Computed values

YCoAl2 in Cmcm was studied in r2SCAN meta-GGA, where its Fermi velocity vF (rms) equals 0.35 ×10⁶ m/s, its ħω_ln equals 19 meV, its ħω̄_2 equals 23 meV, its Eliashberg function moment 2∫ω α²F(ω) dω equals 240 meV², its phonon energy at which the cumulative electron-phonon coupling λ(ω) reaches half its total equals 19 meV and its maximum phonon energy equals 44 meV.
Within r2SCAN meta-GGA, Y2Cu2Te in P-6m2 is found to have a Fermi velocity vF (rms) of 0.39 ×10⁶ m/s, a ħω_ln of 9.9 meV, a ħω̄_2 of 13 meV, an Eliashberg function moment 2∫ω α²F(ω) dω of 74 meV², a phonon energy at which the cumulative electron-phonon coupling λ(ω) reaches half its total of 11 meV and a maximum phonon energy of 31 meV.